Computed values

| Crystal | Space group | Functional | Result |
|---|---|---|---|
| Mg5ZnS2Se2Te2 | P1 | GGA-PBEsol | volume of the unit cell (Z = 1) 315.0 Å³ |
| TaRh2Ni | P4/mmm | PET-OMat-S (machine-learned potential) | volume of the unit cell 56.00 Å³; number of atoms in the cell 4 |